Simulation summary

r2SCAN+U and HSE06 predicts that barium lutetium iron oxide (BaLuFe4O7) (P21, monoclinic) has a square of the largest thickness-shear coupling factor k of 8.4 %, a highest transverse thin-film piezoelectric coefficient e_31,f of 0.98 C/m² and a largest energy harvesting figure of merit e_31,f²/ε of 6.6 GPa.